First-principles data

B9 C3 F15 (R-3)
functional: rev-vdW-DF2
formation energy from the elements: -2.10 eV atom⁻¹

Ir2 La3 Y2 (C2/m)
functional: DFT-r2SCAN
formation energy from the elements: -0.58 eV atom⁻¹

Ba2BiSe4 (Pbam)
functional: r2SCAN+rVV10
formation energy from the elements: -1.45 eV atom⁻¹

CdInAsS (R3m)
functional: DFT-r2SCAN
formation energy from the elements: -0.58 eV atom⁻¹

ordered CdSnS0.5Se1.5 (P3m1)
functional: rMS-RPBEl
formation energy from the elements: -0.33 eV atom⁻¹

LaPdZn2Si (Imm2)
functional: DFT-HSE06
formation energy from the elements: -0.69 eV atom⁻¹

Ag1 F1 O1 (P-1)
functional: DFT-r2SCAN
formation energy from the elements: -0.73 eV atom⁻¹

ordered Hf1.5Zr1.5Ru2Ir (Pmma), 2 + 2 superlattice
functional: SevenNet-0 (machine-learned potential)
formation energy from the elements: -0.76 eV atom⁻¹

ordered In3.75Ga0.25Bi (P4/mmm)
functional: r2SCAN+rVV10
formation energy from the elements: 0.04 eV atom⁻¹

ErRe2 (P63/mmc)
functional: DFT-r2SCAN
formation energy from the elements: -0.32 eV atom⁻¹

Ag2 Cd1 Se2 Sn1 Te2 (Fmm2)
functional: r2SCAN+rVV10
formation energy from the elements: -0.29 eV atom⁻¹

Au1 Cu6 (R-3m)
functional: DFT-r2SCAN
formation energy from the elements: 0.03 eV atom⁻¹

Al1 Nb6 Ti1 (R-3m)
functional: DFT-PBEsol
formation energy from the elements: -0.07 eV atom⁻¹

B10 Ba5 Ge1 O30 Ti4 (R-3c)
functional: r2SCAN+rVV10
formation energy from the elements: -3.00 eV atom⁻¹

O5 Si1 W1 (P4/n)
functional: DFT-r2SCAN
formation energy from the elements: -2.59 eV atom⁻¹

As3 Ba4 In1 Te1 (Cmmm)
functional: r2SCAN+rVV10
formation energy from the elements: -1.35 eV atom⁻¹